First-principles data

formula, space group, case, theory, result
BaPd, Cmcm, -, r²SCAN, thermal expansion coefficient along the a axis at 300 K 9.2 ×10⁻⁶ K⁻¹; thermal expansion coefficient along the b axis at 300 K 15.2 ×10⁻⁶ K⁻¹; αc(300 K) 27.0 ×10⁻⁶ K⁻¹
Mg2HfTi2CN4, R-3m, -, r²SCAN, enthalpy of formation -1.45 eV/atom
rhombohedral Ca2EuIrO6, "R-3, #148", -, r²SCAN, mean Ca Bader volume 12.4 Å³; mean Eu Bader volume 15.4 Å³; mean Ir Bader volume 11.1 Å³; mean O Bader volume 13.8 Å³
Bi4CoS7, C2/m, -, r²SCAN, C46 -1.0 GPa
trigonal DyLi3Sb2, "P-3m1, #164", "Dy_{i}, under the most favorable growth conditions for the defect", r2SCAN with HSE06 band edges, defect formation energy with EF halfway between the VBM and CBM 1.63 eV
ZnVTeO6, C2/c, -, r²SCAN, net magnetization 0.11 μ_B/atom
triclinic O24P6TiW3, "P1, #1", -, r2SCAN+U, Ti-site Vzz 0.68 ×10²¹ V/m²; asymmetry parameter of the electric field gradient at Ti 0.89; magnitude of CQ(Ti) 4.03 MHz; highest-frequency Ti NQR line 0.791 MHz
trigonal Bi4GeSe7, "P-3m1, #164", -, r2SCAN+rVV10 shifted to the HSE06 gap, "calculated energy difference ΔE (absorption onset minus band gap) 0.42 eV; direct absorption onset at α = 10 μm⁻¹ 1.72 eV; linear absorption coefficient (direct transitions, 589 nm) 32 per μm; ideal solar cell efficiency η (thickness L = 0.5 μm, direct absorption) 20.9 %"
cubic AlIr2Mg3, "Fd-3m, #227", -, r²SCAN, "abs. cross section per particle volume (small sphere in water, 400–700 nm) 15 μm²/μm³; abs. cross section per particle volume (small sphere in water, 700–1350 nm) 5.0 μm²/μm³"
trigonal BaGeO6Pt, "P312, #149", -, r²SCAN, enthalpy of formation -1.51 eV/atom
CaFe0.25Ni0.75Si2O6, "C2/c, #15", random substitutional alloy, r2SCAN+U, enthalpy of formation -2.89 eV/atom
orthorhombic C4CoSc3, "Immm, #71", -, r²SCAN, crystallographic density Dx 4.55 g/cc; cohesive energy of the solid 6.43 eV/atom; DOS at the Fermi level 0.254 per eV per atom